Q: What does r2SCAN+U+rVV10 give for CrVI6 (C2/c)?
A: The average volume per atom is 35 Å^3/atom.